Q: What does r²SCAN+U give for triclinic Cu₂CoTi₃(PO₄)₆ (No. 1)?
A: The net moment per formula unit is 5.00 μB.

Task: estimate the r2SCAN result for rhombohedral Sm₂Zn₇As₇ (No. 160) (remark: 4f moments left out).
Answer: net magnetic moment 0.00 μB/formula unit

Q: What does SOGGA give for tetragonal CoPt₄Cu₃ (No. 139)?
A: The magnetic moment is 0.00 μB per formula unit.

Q: What does PBE give for hexagonal ScTa₂B₆ (No. 191)?
A: The magnetic moment is 0.00 μB/formula unit.

Task: estimate the r2SCAN result for Pt3Fe2Co (Pmm2) (remark: another spin order may be lower).
Answer: net magnetic moment 9.27 μB/formula unit

Q: What does r2SCAN give for NaGe2MoO6 (P-1)?
A: The total magnetic moment is 0.00 μB/formula unit.

Task: estimate the r2SCAN result for monoclinic Rb₂₄La₇TiSb₁₆O₄₈ (No. 12) (remark: the magnetic order is undecided).
Answer: total magnetic moment 1.00 μB per formula unit

Task: estimate the MS2 result for orthorhombic Mn₂N (No. 58) (remark: another spin order may be lower).
Answer: total magnetic moment 4.69 μB/formula unit

Task: estimate the r2SCAN result for GeRuO3 (Cmc21).
Answer: total spin moment 0.44 μB/formula unit

Task: estimate the MS0 result for tetragonal CrRu₅Si₄ (No. 123) (remark: not the ground state).
Answer: net moment 2.54 μB/formula unit

Task: estimate the r²SCAN+D4 result for Hf3NbTe2 (P4mm).
Answer: total spin moment 0.00 μB per formula unit

Q: What does r2SCAN give for tetragonal TiCu₂Ga₇ (No. 139)?
A: The total magnetic moment per formula unit is 0.00 μB.

Q: What does r2SCAN give for TaCoIr (P63/mmc)?
A: The magnetic moment is 0.00 μB per formula unit.

Q: What does r2SCAN give for tetragonal Zr₃Al₂ (No. 136) (remark: the magnetic order is undecided)?
A: The net moment is 0.27 μB/formula unit.

Q: What does r2SCAN give for monoclinic TlWCl₆ (No. 8)?
A: The total magnetization per formula unit is 0.00 μ_B.

Q: What does r2SCAN give for GdFePt (Imma) (remark: another spin order may be lower)?
A: The magnetic moment per formula unit is 9.63 μB.

Q: What does r²SCAN+rVV10 give for cubic PbSb₂F₁₂ (No. 205)?
A: The total spin moment is 0.00 μB per formula unit.

Task: estimate the r2SCAN result for trigonal Hf₂VS₅Te (No. 156) (remark: another spin order may be lower).
Answer: total magnetic moment 1.15 μB per formula unit

Q: What does r²SCAN+U+rVV10 give for monoclinic KTlMnBr₄ (No. 11)?
A: The net magnetic moment is 0.00 μB per formula unit.

Task: estimate the r2SCAN result for tetragonal Fe₂RhAu (No. 123).
Answer: magnetic moment 7.21 μB/formula unit

Q: What does HSE06 give for monoclinic Fe₇Pb₇F₃₄ (No. 12) (remark: not the ground state)?
A: The net moment per formula unit is 34.00 μB.

Q: What does r²SCAN+U give for Zn3VO5 (I41/a) (remark: the magnetic order is undecided)?
A: The magnetic moment per formula unit is 1.00 μB.

Q: What does r²SCAN+rVV10 give for trigonal Rb₃KNa₂P₂ (No. 156)?
A: The magnetic moment is 0.00 μB/formula unit.

Task: estimate the mTASK result for wolframite-type NiMoO₄ (No. 13) (remark: other calculations of this phase find no net moment).
Answer: magnetic moment per formula unit 2.00 μB

Q: What does r2SCAN give for orthorhombic GaCrSiO₅ (No. 58)?
A: The total magnetization per formula unit is 0.00 μ_B.

Q: What does r2SCAN give for monoclinic Sc₄Zr₂Nb₄GeC₈ (No. 10)?
A: The net magnetic moment is 0.00 μB/formula unit.

Task: estimate the r²SCAN+D4 result for monoclinic Mo₃S₇Br₄ (No. 12).
Answer: magnetic moment 0.00 μB/formula unit

Q: What does r²SCAN+rVV10 give for Nd3AsTe3 (I4132) (remark: 4f moments left out)?
A: The magnetic moment is 0.00 μB per formula unit.

Q: What does r2SCAN give for triclinic Cu₄Mo₅O₁₇ (No. 2)?
A: The total spin moment per formula unit is 0.00 μB.

Task: estimate the PBE result for orthorhombic Ba₂YCu₃O₇.
Answer: net magnetic moment 0.00 μB per formula unit

Q: What does revPBE give for hexagonal MnTaSe₂Te₂ (No. 187) (remark: not the ground state)?
A: The total spin moment is 2.72 μB/formula unit.

Task: estimate the r2SCAN result for tetragonal CoNi₂Al₄ (No. 123).
Answer: total magnetization 0.00 μB per formula unit